DFT results

PBEsol+SOC run on Fe4MnAl2 (R-3m), at 2 GPa finished: net spin moment = 1.4 Bohr magnetons per atom
r2SCAN+U run on CrLiMnO4 (P4122, no. 91) finished: net spin moment = 0.0 Bohr magnetons per atom
PBEsol+SOC run on As2CoCr (Pmn21, no. 31), (100) face, 3.5 Å thin film finished: net spin moment = 0.6 Bohr magnetons per atom
hybrid DFT (HSE06) run on Fe2Mn2Ni (I4mm, no. 107), uniaxial ε_[001] = +1%, ε⊥ = 0 finished: net spin moment = 3.1 Bohr magnetons per atom
DFT (r2SCAN) run on BInIrNi2 (P4/mmm, no. 123) finished: net spin moment = 0.0 Bohr magnetons per atom
DFT (r2SCAN) run on B6Mg2Mo (P6/mmm, no. 191) finished: net spin moment = 0.0 Bohr magnetons per atom
DFT (r2SCAN) run on IrO4Sr (Pbcm, no. 57) finished: net spin moment = 0.0 Bohr magnetons per atom
DFT (LDA) run on AgCoCuNi (Pmm2, no. 25), uniaxially strained by +0.5% along [001] finished: net spin moment = 0.5 Bohr magnetons per atom
DFT (r2SCAN) run on CuHf2O5 (P-1, no. 2) finished: net spin moment = 0.0 Bohr magnetons per atom
PBE+D3 run on CuSiO3·H2O dioptase (remark: in its own antiferromagnetic order) finished: net spin moment = 0.0 Bohr magnetons per atom
r2SCAN+U run on Sr2NiNbO6 (C2/m) finished: net spin moment = 0.1 Bohr magnetons per atom
DFT (PBEsol) run on CuGe2MnSr (I-4m2, no. 119), uniaxially strained by +3% along [001] finished: net spin moment = 0.6 Bohr magnetons per atom
r2SCAN+U run on ZnPuF5 (C2/c) finished: net spin moment = 0.0 Bohr magnetons per atom
DFT (r2SCAN) run on HfIr2Yb (P4/mmm, no. 123) finished: net spin moment = 0.1 Bohr magnetons per atom
r2SCAN+U run on Fe3O12Sr4Zn (Im-3m, no. 229) finished: net spin moment = 0.6 Bohr magnetons per atom
DFT (r2SCAN) run on MgTi3Ni4 (R-3m) (remark: the magnetic order is undecided) finished: net spin moment = 0.0 Bohr magnetons per atom
hybrid DFT (HSE06) run on RuSn5U (P4/mmm, no. 123) finished: net spin moment = 0.3 Bohr magnetons per atom
DFT (r2SCAN) run on IrNi3 (R-3m, no. 166) finished: net spin moment = 0.7 Bohr magnetons per atom
DFT (r2SCAN) run on PuAm2O6 (P-3m1) finished: net spin moment = 1.6 Bohr magnetons per atom
r2SCAN+U run on Cr2VO6 (Cm) finished: net spin moment = 0.6 Bohr magnetons per atom
v2-sregTM run on Ni9Pd2Pt (P4/mmm, no. 123) finished: net spin moment = 0.6 Bohr magnetons per atom
r2SCAN+rVV10 run on AsInTeZn (I212121, no. 24) finished: net spin moment = 0.0 Bohr magnetons per atom
r2SCAN+rVV10 run on Br4F2Rb2Tc (C2/m, no. 12) finished: net spin moment = 0.0 Bohr magnetons per atom
DFT (PBEsol) run on LiSmTe2 (R-3m, no. 166) finished: net spin moment = 1.3 Bohr magnetons per atom
DFT (r2SCAN) run on C5Li (C2/m, no. 12) finished: net spin moment = 0.0 Bohr magnetons per atom
r2SCAN+U run on Cs2F2I4U (C2/m, no. 12) finished: net spin moment = 0.2 Bohr magnetons per atom
hybrid DFT (HSE06) run on clausthalite (lead monoselenide) finished: net spin moment = 0.0 Bohr magnetons per atom
HISS run on Ta3VO8 (I-42m) finished: net spin moment = 0.3 Bohr magnetons per atom
r2SCAN+rVV10 run on LiPa3Rb4Te8 (R-3m, no. 166) finished: net spin moment = 0.2 Bohr magnetons per atom
r2SCAN+U run on CdCuF6Zn (C2/c, no. 15) finished: net spin moment = 0.0 Bohr magnetons per atom
vdW-DF run on CoMnSn (Cmcm, no. 63) finished: net spin moment = 1.3 Bohr magnetons per atom [lab value: CoMnSn (Ni2In type, P63/mmc): saturation moment per atom 0.7 μB]
rVV10 run on CaO6RuSb2 (R3, no. 146), uniaxially strained by -4.5% along [0001] finished: net spin moment = 0.2 Bohr magnetons per atom